ScSbSe3 (R3m, rhombohedral)
functional: rev-vdW-DF2
lowest zone-center optical phonon frequency (negative if imaginary): 55.55 cm⁻¹

Ga4ScLuS8 (C2/m, monoclinic)
functional: PET-MAD-S 1.6 (machine-learned potential)
lowest zone-center optical phonon frequency (negative if imaginary): 56.04 cm⁻¹